Simulation summary

| formula | space group | functional | enthalpy of formation [eV per atom] |
|---|---|---|---|
| tetragonal barium aluminum niobate (Ba2AlNbO6) | P4/mmm | DFT-PBE | -2.87 |
| trigonal Ir3Li | P-3m1 | r²SCAN+rVV10 | 0.03 |